{"compound": "Pb3ZnS2Se2", "space_group": "P3m1", "method": "LAK", "volume of the conventional unit cell [Å³]": 266.1, "number of formula units Z": 1}
{"compound": "Ca₃B₂N₄", "space_group": "C2/m, monoclinic", "method": "r2SCAN", "volume of the conventional unit cell [Å³]": 245.0, "number of atoms in the cell": 18, "volume per atom [Å³]": 13.61}
{"compound": "InAlO3", "space_group": "Cm", "method": "MACE-MPA-0 (machine-learned potential)", "volume of the conventional unit cell [Å³]": 235.9, "number of atoms in the cell": 20}
{"compound": "Ce₇Y₂Pt₂Pa₂O₂₄", "space_group": "Cm, monoclinic", "method": "r2SCAN", "volume of the conventional unit cell (Z = 2) [Å³]": 978.3}
{"compound": "ZrWGeSi₃", "space_group": "P4mm, tetragonal", "method": "r2SCAN", "volume of the conventional unit cell (6 atoms) [Å³]": 91.65}
{"compound": "LiRuF6", "space_group": "R-3", "method": "HSE06", "volume of the conventional unit cell (hexagonal axes) [Å³]": 330.3, "number of atoms in the cell": 24, "volume per atom [Å³]": 13.76}
{"compound": "BeZnSi₂As₄", "space_group": "I4̄2m, tetragonal", "method": "PBEsol", "volume of the conventional unit cell [Å³]": 319.8, "number of atoms in the cell": 16, "volume per atom [Å³]": 19.99}
{"compound": "SmAgO2", "space_group": "R-3m", "method": "r2SCAN", "volume of the conventional unit cell (hexagonal axes) [Å³]": 213.2, "number of formula units Z": 3}
{"compound": "IBr", "space_group": "P2₁/c, monoclinic", "method": "r²SCAN+D3(BJ)", "remark": "doubtful: it relaxed to a cell whose proportions differ from the given one's by over 8%", "volume of the conventional unit cell [Å³]": 610.5, "number of formula units Z": 8, "volume per atom [Å³]": 38.16}
{"compound": "TaNb₆", "space_group": "I4/mmm, tetragonal", "method": "PBEsol", "volume of the conventional unit cell (Z = 2) [Å³]": 245.6, "volume per atom [Å³]": 17.54}
{"compound": "HfNi₃", "space_group": "Pmmn, orthorhombic", "method": "r²SCAN+rVV10", "volume of the conventional unit cell (8 atoms) [Å³]": 100.5}
{"compound": "Hf₂GeO₂", "space_group": "R3̄m, rhombohedral", "method": "r2SCAN", "volume of the conventional unit cell (hexagonal axes, 30 atoms) [Å³]": 436.5, "volume per atom [Å³]": 14.55}
{"compound": "SiGe", "space_group": "Pmm2, orthorhombic", "method": "GFN1-xTB (tight binding)", "volume of the conventional unit cell [Å³]": 184.6, "number of formula units Z": 4}
{"compound": "AlB2-type CaSi₂", "method": "r2SCAN", "volume of the conventional unit cell [Å³]": 61.11, "number of atoms in the cell": 3}
{"compound": "UNi₄In", "space_group": "F4̄3m, cubic", "method": "SevenNet-0 (machine-learned potential)", "volume of the conventional unit cell (24 atoms) [Å³]": 343.9, "volume per atom [Å³]": 14.33}
{"compound": "HoNiSb", "space_group": "F4̄3m, cubic", "method": "optB88-vdW", "volume of the conventional unit cell [Å³]": 252.6, "number of formula units Z": 4, "volume per atom [Å³]": 21.05}
{"compound": "InSnBr₃", "space_group": "R3c, rhombohedral", "method": "r²SCAN+rVV10", "volume of the conventional unit cell (hexagonal axes) [Å³]": 1014, "number of atoms in the cell": 30}
{"compound": "NaNiF3", "space_group": "Cmcm", "method": "r2SCAN", "volume of the conventional unit cell [Å³]": 219.2, "number of formula units Z": 4}
{"compound": "TaNiP", "space_group": "P63/mmc", "method": "r2SCAN", "volume of the conventional unit cell [Å³]": 79.37, "number of formula units Z": 2, "volume per atom [Å³]": 13.23}
{"compound": "YSc₂AlN₄", "space_group": "I4/mmm, tetragonal", "method": "PBEsol", "volume of the conventional unit cell (Z = 2) [Å³]": 183.1}
{"compound": "CoRhGe", "space_group": "Cmcm", "method": "r2SCAN", "volume of the conventional unit cell [Å³]": 157.0, "number of formula units Z": 4}
{"compound": "NaBi₂US₆", "space_group": "R3, rhombohedral", "method": "r²SCAN+rVV10", "volume of the conventional unit cell (hexagonal axes, 30 atoms) [Å³]": 779.1}
{"compound": "InCuH₂O₂", "space_group": "C2, monoclinic", "method": "PBEsol", "volume of the conventional unit cell (12 atoms) [Å³]": 136.5}
{"compound": "Ag₅Au₃Si₂", "space_group": "Imma, orthorhombic", "method": "r2SCAN", "volume of the conventional unit cell [Å³]": 2877, "number of formula units Z": 16}